First-principles data

CrCo₂Ir₂ZnGa₂ (P4mm)
functional: DFT-HSE06
remark: doubtful
cell volume: 105.3 Å³
number of atoms in the cell: 8

SrCuGe₃ (I4mm)
functional: DFT-r2SCAN
cell volume: 199.4 Å³
number of formula units Z: 2